DFT results

Calculations on orthorhombic MnCu3Te2Se2 (space group Cmm2) with HSE06 yield a computed band gap Eg of 0.00 eV.

With r²SCAN, we obtain for the (110) surface of tetragonal Sr4CaO5 (space group I4/m) (slab thickness = 5.6 Å) an E_surf of 1.03 J/m^2.